DFT results

| Formula | Space group | Functional | Largest atomic magnetic moment [Bohr magnetons] | Magnetization [T] | Absolute spin polarisation at the Fermi level [%] | FM stabilisation energy against the most favourable competing order [meV per magnetic atom] |
|---|---|---|---|---|---|---|
| Fe5 Ga2 Ge3 Mn4 | Cmmm | DFT (r2SCAN) | 3.53 | 0.00 | 0.0 | -16 |
| C2 Fe1 Y1 | Amm2 | DFT (r2SCAN) | 1.80 | 0.00 | 0.0 | -29 |